DFT results

Calculations on hydrogen at an interstitial site (H$_{\mathrm{i}}$) in Y$_4$GeO$_8$ (Pnma, no. 62) (under the most favorable growth conditions for the defect) with r2SCAN with HSE06 band edges yield a defect formation energy at the valence band maximum (q = +1) of -1.45 eV and a defect formation energy at the valence band maximum (q = -1) of 4.53 eV.